Simulation summary

| compound | symmetry | system | theory | phonon thermal conductivity in the a direction inside one 100 nm grain [W/mK] | b-axis lattice thermal conductivity of a single 100 nm grain [W/mK] | phonon thermal conductivity in the c direction inside one 100 nm grain [W/mK] |
|---|---|---|---|---|---|---|
| Nb2Co2GaSb | I-42d | at 600 K | DFT (r2SCAN) | 6.9 | 6.9 | 6.3 |
| orthorhombic YMnO3 | - | T = 300 K | r²SCAN+U | 3.6 | 5.2 | 4.1 |
| Cr2SnTeO8 | No. 65 | T = 300 K | r²SCAN+U | 16 | 13 | 24 |
| AuF2 | Immm | at 300 K | r²SCAN+rVV10 | 16 | 1.2 | 1.6 |
| Na2YbGeO4 | No. 121 | T = 600 K | DFT (r2SCAN) | 2.6 | 2.6 | 1.6 |
| SrCaSeS | R3m | at 300 K | r²SCAN+rVV10 | 5.2 | 5.2 | 4.3 |
| AgPdInO4 | No. 74 | T = 300 K | DFT (r2SCAN) | 4.1 | 3.1 | 2.2 |